Simulation summary

compound  space group  case  method  remark  result  experiment
NiPd  I4₁/amd  -  GGA-PBE  -  density of electronic states g(E) within roughly 0.2 eV on either side of the Fermi level 1.539 states/eV per atom; ⟨v_F⟩ 2.540 10⁵ m/s; spin polarization near the Fermi level -79.29 %; largest local magnetic moment (spin contribution) 0.776 μB  -
cadmium dichloride (CdCl₂)  R3̄m  -1.2% biaxial strain in the (0001) plane  PBE+D3(BJ)  -  strain perpendicular to the (0001) plane 1.162 %  -
rhombohedral tetraaluminium tricarbide  -  -  GGA-PBEsol  -  cell parameter a 3.339 Å; c 24.99 Å; density 2.973 g cm⁻³; mean nearest-neighbor separation 1.966 Å; smallest first-neighbour distance of carbon 1.920 Å; longest C–X distance (X = first-shell neighbor) 2.170 Å  a = 3.33, c = 24.98 Å (D7_1 type), density = 2.99 g/cm³ (hexagonal)
rhodium diselenide (RhSe₂)  P4₂/mnm  -  GGA-PBEsol  -  density of electronic states g(E) within roughly 0.2 eV on either side of the Fermi level 1.144 states/eV per atom  -
CrO₆Se₂  P2₁/c  -  r²SCAN+rVV10  -  density 4.40 g cm⁻³; ΔE vs. competing phases 29 meV atom⁻¹; cohesive energy 4.15 eV atom⁻¹  -
Li4BaTe3  Cmcm  -  r2SCAN meta-GGA  -  ΔH_f -1.40 eV atom⁻¹  -
Be₂Re₃Si₄  Immm  -  r2SCAN meta-GGA  -  density 10.51 g cm⁻³; cohesive energy 5.78 eV atom⁻¹; N(E_F) 0.45 per eV per atom  -
BiBr₂O₂Sc  P4mm  -  r²SCAN+rVV10  -  density 6.28 g cm⁻³; ΔE vs. competing phases 102 meV atom⁻¹; cohesive energy 4.67 eV atom⁻¹  -
LiPHF5  P-1  -  HSE06 hybrid DFT  -  computed energy band gap 9.94 eV  -
GeSb2Se4  R3m  -  rev-vdW-DF2  doubtful: the gap is so narrow that the bands may be inverted  m_e* 0.17 m₀  -
calcium difluoride (CaF₂)  Fm3̄m  at 2 GPa  GGA-PBEsol  -  direction-averaged hole mass m_h (harmonic mean) 1.879 m₀  -
AlBeRu₂  Fm3̄m  -  PBEsol with the coupling to phonons  -  Sommerfeld constant γ 18.08 mJ/(mol K²)  -